r2SCAN run on Cr2Ce3N6 (I4/mmm) finished: Bader volume averaged over Ce sites = 16.3 Å³, Bader volume averaged over Cr sites = 8.3 Å³, Bader volume averaged over N sites = 12.1 Å³
r2SCAN run on Ga4ZrY (I-4m2) finished: Bader volume averaged over Y sites = 16.2 Å³, Bader volume averaged over Zr sites = 17.3 Å³, Bader volume averaged over Ga sites = 20.6 Å³
r2SCAN run on Pd3TiSr2As4 (P-4m2) finished: Bader volume averaged over Sr sites = 18.4 Å³, Bader volume averaged over Ti sites = 12.4 Å³, Bader volume averaged over Pd sites = 20.7 Å³, Bader volume averaged over As sites = 22.8 Å³
r2SCAN run on In5Pd3Ba (Cmcm) finished: Bader volume averaged over Ba sites = 30.2 Å³, Bader volume averaged over Pd sites = 24.5 Å³, Bader volume averaged over In sites = 22.5 Å³